Calculated properties

Crystal & Space group & System & Functional & Remark & Result \\
\hline
EuAl2Cl8 & P2/c, #13 & - & r²SCAN+rVV10 & - & E_above_hull 0.0 meV atom⁻¹; cohesive energy 3.98 eV per atom; D_calc 2.75 g/cm^3 \\
ZnGa2GeN4 & Pmn21, #31 & bands: hse06, direction: fastest, kelvin: 300, field: 100, length: 50, alpha: 0.25 & ensemble Monte Carlo (on r²SCAN's valleys corrected by HSE06, with an input set by hand) & with an input chosen by hand & peak electron drift velocity 3.19 10⁷ cm/s; field strength at which the electron drift velocity rises to 90% of its maximum 120 kV/cm; field E_p at the maximum of the electron velocity-field characteristic 160 kV/cm; relative decrease in electron velocity between the peak-velocity field and twice that field 41 %; electron drift velocity at 100 kV/cm 2.61 10⁷ cm/s; average electron energy at 100 kV/cm 0.128 eV \\
Pt(111) covered by NbAs(001) & - & - & r²SCAN+rVV10 & - & minimum distance across the interface d_min 2.58 angstrom \\
Cu2Au7 & P-31m, #162 & - & DFT-LDA & - & density of states within about 0.4 eV of the Fermi energy 0.275 states/eV per atom \\
Pu3GeC & P63/mmc, #194 & - & r2SCAN meta-GGA & - & total DOS at the Fermi energy calculated with SOC 1.14 per eV per atom \\
monolayer PtTe2 on 1T-TaS2 & - & - & r²SCAN+rVV10 with HSE06 band edges & this method failed a lab check: a barrier's change between two contacts, against spectra & n-type barrier height 0.851 eV; p-type barrier height -0.200 eV \\
Mg2OS & Pmmn & - & r2SCAN meta-GGA & - & hole effective mass along [100] 0.28 m_e; hole mass along the b-axis 6.0 m_e \\
CuCo4AlSe8 & F-43m & - & r2SCAN meta-GGA & - & mean vibrational wavenumber of the Cu sublattice 130 1/cm; mean vibrational wavenumber of the Co sublattice 244 1/cm; mean vibrational wavenumber of the Al sublattice 307 1/cm; mean vibrational wavenumber of the Se sublattice 180 1/cm \\
NiTi(PO4)2 & P21/m & - & r²SCAN+U & - & density-of-states mass of conduction electrons 14 m_e; N_C (300 K) 1.3e+21 cm⁻³; energy offset of the next same-spin conduction band 0.00 eV; hole effective mass 8.6 m_e; hole density-of-states effective mass 7.8 m_e; 300 K effective density of valence-band states N_V 5.5e+20 cm⁻³ \\
LiCo2O4 & P2/m, #10 & temperature: 600 K & r²SCAN+U & - & median velocity of phonons carrying heat along the best-conducting direction 4.1 km s⁻¹; median relaxation time of heat-carrying phonons along the highest-κ direction 1.3 ps \\
La3Y2Sb3 & P63/mcm & - & r²SCAN+rVV10 & - & total magnetic moment per atom 0.00 μB/atom \\
PtSn2(111) covered by FePd(101) & - & - & r²SCAN+rVV10 & - & separation work 2.15 J/m²; minimum distance across the interface d_min 2.64 angstrom; interfacial contact potential 0.46 eV \\
ErBiGeO5 & Pbca & - & r2SCAN meta-GGA & - & energy separation between the two highest valence bands 0.00 eV \\
Ag2Li2TiS4 & Cm, #8 & - & HSE06 hybrid DFT & doubtful: it includes the strain energy of another functional's geometry & total-energy difference E − E(ordered I-42m) -14.74 meV atom⁻¹ \\
delafossite CuAlO2 & R-3m, #166 & - & r2SCAN meta-GGA & - & mass-specific isochoric heat capacity at 298 K 0.571 J g⁻¹ K⁻¹ \\
LiSrGdSe3 & C2/m, #12 & - & r²SCAN+rVV10 & - & Weiss temperature -11 K \\